Calculated properties

| Formula | Symmetry | Functional | Remark | Result |
|---|---|---|---|---|
| Zn$_{8}$CdMg$_{15}$Se$_{16}$S$_{8}$ | No. 1 | r²SCANh | - | cell volume (48 atoms) 1147 Å³ |
| C$_{17}$Fe$_{5}$NiO$_{16}$ | No. 2 | r²SCAN+D3(BJ) | doubtful: the cell isn't fully relaxed | cell volume 1119 Å³; number of atoms in the cell 78 |